We ran DFT (r2SCAN) on Ag2La2As3 (C2/m) and found that its energy above hull (E_hull) is 54 meV atom⁻¹, its crystal binding energy relative to isolated atoms is 4.19 eV per atom and its volumetric mass density is 7.00 g/cm^3. We ran DFT (r2SCAN) on Rh6FeTa (P4/mmm) and found that its Fe-projected spin moment magnitude from a calculation with spin-orbit coupling is 3.42 μ_B, its Rh-projected spin moment magnitude from a calculation with spin-orbit coupling is 0.15 μ_B and its total spin moment (SOC included) is 4.02 μB per formula unit. We ran DFT (r2SCAN) on ZrCu2Zn (P63/mmc) and found that its 4d-projected local density of states at the Fermi level per eV per zirconium atom is 1.19, its 3d-projected local density of states at the Fermi level per eV per copper atom is 0.13 and its 3d-projected local density of states at the Fermi level per eV per zinc atom is 0.011. We ran r2SCAN with spin–orbit coupling on conduction electrons in MgAg2P2S6 (C2/c) and found that its S at carrier concentration 1e+18 cm⁻³ and T = 300 K is -481 μV K⁻¹, its S at carrier concentration 1e+19 cm⁻³ and T = 300 K is -285 μV K⁻¹, its S at carrier concentration 1e+20 cm⁻³ and T = 300 K is -108 μV K⁻¹ and its S at carrier concentration 1e+21 cm⁻³ and T = 300 K is -31 μV K⁻¹. We ran HSE06 with spin–orbit coupling on the InGaN (In content 12.5%)/GaN heterojunction grown on ZnO(0001) and found that its electron barrier from In0.125Ga0.875N into GaN is 0.295 eV, its calculated Eg(In0.125Ga0.875N) is 2.685 eV and its calculated Eg(GaN) is 3.036 eV. We ran DFT (r2SCAN) on NbFe4B2 (Cmmm) and found that its absorptive part of the interband relative permittivity at 3 eV is 16 and its absorptive part of the interband relative permittivity at 5 eV is 8.7. We ran r2SCAN+U shifted to the HSE06 gap on Mn2VO3(PO4) (Cm) and found that its calculated absorption onset energy minus bandgap is 0.01 eV, its direct-transition absorption onset at α = 10 × 10⁴ cm⁻¹ is 2.76 eV, its direct-transition absorption coefficient α(589 nm) is 0.00 per μm and its η_max of an ideal 0.5 μm thick solar cell (direct transitions only) is 10.5 %. When Hf2ON2 (P1) is calculated with r2SCAN shifted to the HSE06 gap, the direct-transition absorption onset at α = 1 × 10⁴ cm⁻¹ is 3.63 eV, the calculated absorption onset energy minus bandgap is 0.51 eV, the direct-transition absorption onset at α = 10 × 10⁴ cm⁻¹ is 4.21 eV, the direct-transition absorption coefficient α(589 nm) is 0.00 per μm and the η_max of an ideal 0.5 μm thick solar cell (direct transitions only) is 1.1 %. When C14H22Cd2N6O12 (P-1) is calculated with r2SCAN+rVV10, the elastic tensor component C45 is -1.2 GPa, the elastic tensor component C46 is 0.1 GPa and the elastic tensor component C56 is 0.6 GPa. When LiTlOs2O8 (C2/m) is calculated with DFT (r2SCAN), the Os-projected spin moment magnitude from a calculation with spin-orbit coupling is 0.29 μ_B and the total spin moment (SOC included) is 1.96 μB per formula unit. When a F dopant on an O site (FO) in Ga2BaSi2O8 (C2/c) (8f (0.14, 0.05, 0.4), growth conditions giving the lowest defect formation energy) is calculated with r2SCAN with HSE06 band edges, the formation energy at the VBM for charge state +1 is -2.45 eV, the formation energy at the VBM for charge state 0 is 2.41 eV and the formation energy at the VBM for charge state -1 is 6.61 eV. We ran r2SCAN+rVV10 on Sn5Na2Br12 (C2/m) and found that its energy above hull (E_hull) is 68 meV atom⁻¹, its crystal binding energy relative to isolated atoms is 2.94 eV per atom, its volumetric mass density is 4.16 g/cm^3 and its formation enthalpy with spin-orbit coupling is -0.959 eV per atom.